With r2SCAN, we obtain for Sr2RuN3 in C2/c a main component Vzz of the EFG tensor at Ru of 9.44 ×10²¹ V/m², a ηQ(Ru) of 0.70, a size of the Ru NMR quadrupolar coupling CQ of 105 MHz and a highest NQR transition frequency for Ru of 29.2 MHz.
With r2SCAN, we obtain for Mg2ZnSi in Amm2 a main component Vzz of the EFG tensor at Zn of 5.86 ×10²¹ V/m², a ηQ(Zn) of 0.29, a size of the Zn NMR quadrupolar coupling CQ of 17.3 MHz, a highest NQR transition frequency for Zn of 5.10 MHz, a main component Vzz of the EFG tensor at Si of -1.95 ×10²¹ V/m² and a ηQ(Si) of 0.52.
With r2SCAN, we obtain for Ba2Pt4CuZn3 in P-4m2 a main component Vzz of the EFG tensor at Ba of 2.04 ×10²¹ V/m², a ηQ(Ba) of 0.81, a size of the Ba NMR quadrupolar coupling CQ of 11.6 MHz, a highest NQR transition frequency for Ba of 6.43 MHz, a main component Vzz of the EFG tensor at Cu of -0.35 ×10²¹ V/m² and a ηQ(Cu) of 0.00.
With r2SCAN, we obtain for Y3Sc3NiTe2 in P-62m a main component Vzz of the EFG tensor at Ni of 4.61 ×10²¹ V/m², a ηQ(Ni) of 0.00, a size of the Ni NMR quadrupolar coupling CQ of 18.1 MHz, a highest NQR transition frequency for Ni of 9.03 MHz, a main component Vzz of the EFG tensor at Te of -10.3 ×10²¹ V/m² and a ηQ(Te) of 0.00.
Calculations on LiBiAs2O7 in C2 with r2SCAN yield a main component Vzz of the EFG tensor at Li of -0.107 ×10²¹ V/m², a ηQ(Li) of 0.09, a size of the Li NMR quadrupolar coupling CQ of 0.103 MHz, a highest NQR transition frequency for Li of 0.052 MHz, a main component Vzz of the EFG tensor at Bi of 13.9 ×10²¹ V/m² and a ηQ(Bi) of 0.26.
Calculations on Fr3VBr6 in R-3c with r2SCAN+U+rVV10 yield a main component Vzz of the EFG tensor at Fr of -13.2 ×10²¹ V/m², a ηQ(Fr) of 0.52, a main component Vzz of the EFG tensor at V of 7.11 ×10²¹ V/m², a ηQ(V) of 0.00, a size of the V NMR quadrupolar coupling CQ of 8.94 MHz and a highest NQR transition frequency for V of 1.92 MHz.
Calculations on RhSbAs in P2_1/c with r2SCAN yield a main component Vzz of the EFG tensor at As of -13.6 ×10²¹ V/m², a ηQ(As) of 0.73, a size of the As NMR quadrupolar coupling CQ of 102 MHz and a highest NQR transition frequency for As of 55.5 MHz.
With r2SCAN+U, we obtain for Rb3SrPu2O9 in Cm a main component Vzz of the EFG tensor at Sr of -1.91 ×10²¹ V/m², a ηQ(Sr) of 0.12, a size of the Sr NMR quadrupolar coupling CQ of 14.1 MHz and a highest NQR transition frequency for Sr of 2.35 MHz.
Calculations on Ag2Au3Sn2 in C2/m with r2SCAN yield a main component Vzz of the EFG tensor at Ag of 2.95 ×10²¹ V/m², a ηQ(Ag) of 0.56, a main component Vzz of the EFG tensor at Sn of -17.0 ×10²¹ V/m² and a ηQ(Sn) of 0.06.
Calculations on PdCuZnAl in P4mm with r2SCAN yield a main component Vzz of the EFG tensor at Pd of 0.82 ×10²¹ V/m², a ηQ(Pd) of 0.00, a size of the Pd NMR quadrupolar coupling CQ of 13.1 MHz, a highest NQR transition frequency for Pd of 3.92 MHz, a main component Vzz of the EFG tensor at Cu of -0.93 ×10²¹ V/m² and a ηQ(Cu) of 0.00.
Calculations on Ca3YSb2 in Immm with r2SCAN+rVV10 yield a main component Vzz of the EFG tensor at Y of 2.51 ×10²¹ V/m², a ηQ(Y) of 0.38, a main component Vzz of the EFG tensor at Sb of 2.63 ×10²¹ V/m², a ηQ(Sb) of 0.87, a size of the Sb NMR quadrupolar coupling CQ of 34.5 MHz and a highest NQR transition frequency for Sb of 9.33 MHz.
With r2SCAN, we obtain for ZrPt6Zn5 in Cmmm a main component Vzz of the EFG tensor at Zr of -5.50 ×10²¹ V/m², a ηQ(Zr) of 0.45, a size of the Zr NMR quadrupolar coupling CQ of 23.4 MHz and a highest NQR transition frequency for Zr of 6.78 MHz.